First-principles data

Ba2Pa2O7 (Fd-3m, No. 227) by r²SCAN+rVV10 → volume of the conventional unit cell (88 atoms) 1545 Å³, volume per atom 17.56 Å³
Ba2NF (R-3m, No. 166) by r²SCAN+rVV10 → unit cell volume (hexagonal axes) 270.5 Å³, number of formula units Z 3
Y3Ag2Al3 (Cmcm, No. 63) by r2SCAN meta-GGA → unit cell volume 717.8 Å³, number of formula units Z 4, volume per atom 22.43 Å³
HfIrCoIn (Imm2, No. 44) by SevenNet-0 (machine-learned potential) → volume of the conventional unit cell (Z = 2) 131.9 Å³
RuSi (C2/m, No. 12) by HSE06 hybrid DFT → volume of the unit cell 115.1 Å³, number of formula units Z 4
Sr4IrBi (C2/c) by r2SCAN meta-GGA → unit cell volume 877.9 Å³, number of formula units Z 4
NiPdAuZn3 (I4/mmm, No. 139) by r2SCAN meta-GGA → cell volume V 328.6 Å³, number of formula units Z 4
Ca6Pb2Sn (P-3m1, No. 164) by GGA-PBE → unit cell volume 331.2 Å³, number of formula units Z 1
LiRbKAs (F-43m, No. 216) by SCAN → cell volume 516.4 Å³, number of formula units Z 4
SrAlGaB2O7 (R3, No. 146) by MACE-MPA-0 (machine-learned potential) → unit cell volume (hexagonal axes) 529.7 Å³, number of atoms in the cell 36, volume per atom 14.71 Å³
FePtNi2 (Cmmm) by GGA-PBEsol → unit-cell volume 96.00 Å³, number of atoms in the cell 8
Hf3Mo2WC3N3 (P31m) by GGA-PBEsol → volume of the unit cell 131.5 Å³, number of atoms in the cell 12